First-principles data

formula	space group	theory	result
HfCrSi	Pnma	r²SCAN	unit cell volume (12 atoms) 179.7 Å³; volume per atom 14.98 Å³
ordered In₀.₂₅Al₀.₇₅As₀.₅Sb₀.₅	Cm	SCAN0	unit cell volume (16 atoms) 427.8 Å³; volume per atom 26.74 Å³